First-principles data

## In$_{0.4375}$Al$_{0.5625}$P–Al$_{0.875}$Ga$_{0.125}$As heterointerface grown on GaAs(001)
HSE06 + spin-orbit coupling results
hole barrier from the first layer into the second: -0.327 eV
computed first layer's gap: 2.177 eV
computed second layer's gap: 1.965 eV

## KTaO$_{3}$–LaScO$_{3}$ heterointerface grown on LaScO$_{3}$(001)
a dielectric-dependent hybrid + spin-orbit coupling results
hole barrier from the first layer into the second: 0.0623 eV
computed first layer's gap: 3.65 eV
computed second layer's gap: 6.17 eV

## SrTiO3/NaTa0.25Sb0.75O3 on NaTa0.25Sb0.75O3(001)
a dielectric-dependent hybrid + spin-orbit coupling results
hole barrier from the first layer into the second: 1.098 eV
computed first layer's gap: 3.566 eV
computed second layer's gap: 4.698 eV

## Ge–GaAs$_{0.9375}$P$_{0.0625}$ heterointerface grown on GaAs(110)
HSE06 + spin-orbit coupling results
hole barrier from the first layer into the second: 0.603 eV
computed first layer's gap: 0.711 eV
computed second layer's gap: 1.349 eV

## Zn$_{0.9375}$Mg$_{0.0625}$Se–AlAs heterointerface grown on GaAs$_{0.4375}$P$_{0.5625}$(110)
HSE06 + spin-orbit coupling results
hole barrier from the first layer into the second: -0.617 eV
computed first layer's gap: 2.37 eV
computed second layer's gap: 1.65 eV

## SrSnO$_{3}$–KTaO$_{3}$ heterointerface grown on GdScO$_{3}$(001)
a dielectric-dependent hybrid + spin-orbit coupling results
hole barrier from the first layer into the second: -0.385 eV
computed first layer's gap: 4.50 eV
computed second layer's gap: 3.80 eV

## GaAs0.3125Sb0.6875/CdS0.8125Se0.1875 on InP0.75Sb0.25(110)
HSE06 + spin-orbit coupling results
hole barrier from the first layer into the second: 1.74 eV
computed first layer's gap: 0.374 eV
computed second layer's gap: 1.74 eV

## β-Al$_{0.25}$In$_{0.25}$Ga$_{1.5}$O$_{3}$–β-Al$_{1.5}$In$_{0.25}$Ga$_{0.25}$O$_{3}$ heterointerface grown on β-Ga$_{2}$O$_{3}$(010)
a dielectric-dependent hybrid + spin-orbit coupling results
remark: this method failed a lab check: barrier for holes
hole barrier from the first layer into the second: 0.201 eV

## K$_{0.5}$Ag$_{0.5}$NbO$_{3}$–K$_{0.5}$Na$_{0.5}$Nb$_{0.25}$Sb$_{0.75}$O$_{3}$ heterointerface grown on NaNbO$_{3}$(001)
a dielectric-dependent hybrid + spin-orbit coupling results
hole barrier from the first layer into the second: 1.129 eV
computed first layer's gap: 2.497 eV
computed second layer's gap: 4.098 eV

## SrSnO3/SrHfO3 on LaInO3(001)
a dielectric-dependent hybrid + spin-orbit coupling results
hole barrier from the first layer into the second: -0.081 eV
computed first layer's gap: 3.935 eV
computed second layer's gap: 6.386 eV

## GaN–Al$_{0.75}$Ga$_{0.25}$N heterointerface grown on GaN(0001)
HSE06 + spin-orbit coupling results
remark: this method failed a lab check: barrier for holes
hole barrier from the first layer into the second: 0.426 eV

## LaScO$_{3}$–BaZr$_{0.75}$Ti$_{0.25}$O$_{3}$ heterointerface grown on BaZr$_{0.75}$Ti$_{0.25}$O$_{3}$(001)
a dielectric-dependent hybrid + spin-orbit coupling results
hole barrier from the first layer into the second: 0.091 eV
computed first layer's gap: 5.994 eV
computed second layer's gap: 4.255 eV

## Sr0.5Pb0.5SnO3/KTaO3 on KTaO3(001)
a dielectric-dependent hybrid + spin-orbit coupling results
hole barrier from the first layer into the second: 0.739 eV
computed first layer's gap: 3.373 eV
computed second layer's gap: 3.775 eV

## BaTiO$_{3}$–SrSnO$_{3}$ heterointerface grown on BaTiO$_{3}$(001)
a dielectric-dependent hybrid + spin-orbit coupling results
hole barrier from the first layer into the second: 0.978 eV
computed first layer's gap: 3.187 eV
computed second layer's gap: 4.503 eV

## β-Al0.75In0.5Ga0.75O3/β-Al0.75In0.25GaO3 on β-Ga2O3(−201)
a dielectric-dependent hybrid + spin-orbit coupling results
remark: this method failed a lab check: barrier for holes
hole barrier from the first layer into the second: 0.232 eV

## Zn0.875Mg0.125S/GaAs0.1875P0.8125 on Zn0.875Mg0.125S(110)
HSE06 + spin-orbit coupling results
hole barrier from the first layer into the second: -1.439 eV
computed first layer's gap: 3.468 eV
computed second layer's gap: 1.916 eV